1. orthorhombic AlZnLa in Pnma, No. 62: r2SCAN bulk modulus 55 GPa